Computed values

Crystal	Space group	Functional	Remark	Result
MoWTl2O8	Pmmm	r2SCAN	-	calculated density 8.512 g/cm^3; average nearest-neighbor distance ⟨dNN⟩ 1.990 Å
SbSe3	C2	r2SCAN+rVV10	-	calculated density 4.88 g/cm^3; decomposition energy (negative if stable) 79 meV per atom; cohesive energy (E_coh) 2.83 eV per atom
GaCrVO6	P42nm	r2SCAN+U	-	calculated density 5.13 g/cm^3
W3Mo	Fm-3m	r2SCAN	-	calculated density 16.99 g/cm^3; decomposition energy (negative if stable) 2 meV per atom; cohesive energy (E_coh) 7.39 eV per atom; DOS at EF 0.45 per eV per atom
Co75B14Fe11 metallic glass	-	r2SCAN	a learned potential made the glass	mass density (ρ) 8.39 g/cm^3
SiAs4S4	I-4	r2SCAN+rVV10	-	calculated density 3.39 g/cm^3; decomposition energy (negative if stable) 74 meV per atom; cohesive energy (E_coh) 3.51 eV per atom
Nb2Al2C	P63/mmc	r2SCAN	-	calculated density 5.26 g/cm^3; cohesive energy (E_coh) 5.94 eV per atom; DOS at EF 0.345 per eV per atom
B2 ZnAu	-	r2SCAN	-	calculated density 13.96 g/cm^3; decomposition energy (negative if stable) 10 meV per atom; cohesive energy (E_coh) 2.67 eV per atom; DOS at EF 0.23 per eV per atom
a-HfO2-SrO (molar ratio 68:32)	-	r2SCAN+rVV10	a learned potential made the glass	mass density (ρ) 7.699 g/cm^3; tensile modulus 108.049 GPa; mean number of nearest neighbours around a cation 6.320; average distance between bonded atoms 2.262 Å; formation energy per atom -3.630 eV per atom
a-Si0.88Zr0.12O0.24N1.17	-	r2SCAN+rVV10	a learned potential made the glass	mass density (ρ) 3.32 g/cm^3
a-Mo76Fe15N9	-	r2SCAN	a learned potential made the glass	mass density (ρ) 9.456 g/cm^3; average coordination number 12.287; average distance between bonded atoms 2.783 Å; formation energy per atom 0.210 eV per atom
Fe2Mn2VTaGe2	P-4m2	r2SCAN	-	calculated density 9.05 g/cm^3